Computed values

Crystal; Space group; Functional; Remark; Result
MoSe2 (molybdenum diselenide); P-6m2; r2SCAN; signs depend on the cell's orientation; nonlinear optical coefficient d22 4.46 pm/V
Na2Mo3Te3O16; C2; r2SCAN; signs depend on the cell's orientation; "nonlinear optical coefficient d16 7.28 pm/V; nonlinear optical coefficient d22 4.56 pm/V; nonlinear optical coefficient d23 3.24 pm/V; nonlinear optical coefficient d14 1.14 pm/V"
CsGeI3; R3m; r2SCAN; signs depend on the cell's orientation; "nonlinear optical coefficient d31 95.5 pm/V; nonlinear optical coefficient d22 -67.6 pm/V; nonlinear optical coefficient d33 42.7 pm/V"
Zn2NF (zinc nitride fluoride); I-42d; r2SCAN; signs depend on the cell's orientation; nonlinear optical coefficient d14 -2.68 pm/V